formula  symmetry  method  193 nm refractive index  imaginary part of the refractive index at 193 nm  long-wavelength refractive index n<sub>∞</sub> averaged over polarisation directions  extraordinary minus ordinary refractive index
ordered Mg<sub>0.5</sub>Hg<sub>0.5</sub>F<sub>2</sub>  P4/mmm, tetragonal  PBEsol  1.718  0.352  1.712  0.021